Calculated properties

AMSET without the carriers' screening of phonons (r²SCAN's bands fitted to HSE06's, with spin-orbit coupling) predicts that Ca3Sb2 (space group Pnma) (temperature: 900, bands: hse06, carriers: holes, doping: 19) has a Seebeck coefficient calculated with AMSET at 900 K and a hole concentration of 10¹⁹ cm⁻³ of 518 μV/K, an AMSET power factor S²σ at optimal hole doping at 900 K of 2.9 μW/(cm K²), a p-type PF_max (AMSET, best axis, 900 K) of 4.1 μW/(cm K²), a best-to-worst-axis S²σ ratio at 900 K from AMSET, at the hole concentration that maximises the best-axis S²σ of 2.5 and a dimensionless figure of merit at 900 K, optimized over hole concentration, for an assumed phonon thermal conductivity of 0.23.